Simulation summary

| Compound | Method | Result |
|---|---|---|
| hexagonal ruthenium(0001)/rhombohedral Sr3P2O8(0001) junction | r2SCAN+rVV10 | shortest distance across the interface 2.86 angstrom; interface dipole 2.81 eV |
| cubic iridium(110)/rhombohedral lanthanum aluminate (10-14) junction | r2SCAN+rVV10 | shortest distance across the interface 1.98 angstrom; interface dipole 0.593 eV |
| I4/mmm TiAl3(112) on P63mc GaN(10-10), fit 2 | r2SCAN+rVV10 | shortest distance across the interface 1.93 angstrom; interface dipole -0.0198 eV |
| silica(100) (I-42d)/rhombohedral alumina(01-12) junction, lattice match 2 | r2SCAN+rVV10 | shortest distance across the interface 1.65 angstrom |
| cubic copper(I) iodide (100)/cubic indium phosphide (100) junction, lattice match 2 | r2SCAN+rVV10 | minimum film–substrate interatomic distance 2.19 angstrom |
| α-V2C(111)/monoclinic lutetium tantalate (11-1) junction | r2SCAN+rVV10 | shortest distance across the interface 1.94 angstrom; interface dipole -0.08 eV |
| trigonal tantalum hemicarbide (01-11)/rock-salt magnesium oxide (100) junction | r2SCAN+rVV10 | shortest distance across the interface 2.16 angstrom; interface dipole 1.89 eV |
| Imm2 Cu2GeTe3(010) on Pa-3 PtP2(100) | r2SCAN+rVV10 | shortest distance across the interface 2.23 angstrom; interface dipole -0.71 eV |
| I41md NbAs(001) on Fd-3m YIr2(100) | r2SCAN+rVV10 | shortest distance across the interface 2.41 angstrom; work function difference (NbAs minus YIr2) -0.481 eV |
| fcc aluminum(110)/cubic aluminum phosphide (110) junction | r2SCAN+rVV10 | shortest distance across the interface 2.34 angstrom; interface dipole -0.43 eV |
| hexagonal strontium(10-10)/tetragonal germanium dioxide (100) junction | r2SCAN+rVV10 | shortest distance across the interface 2.33 angstrom; interface dipole -2.89 eV |
| monoclinic lanthanum disilicate (001)/tetragonal germanium dioxide (101) junction | r2SCAN+rVV10 | shortest distance across the interface 1.85 angstrom |